First-principles data

Q: What does rev-vdW-DF2 give for monoclinic NaSbS2 (C2/c)?
A: The unit-cell volume is 380.5 Å³ and the number of formula units Z is 4.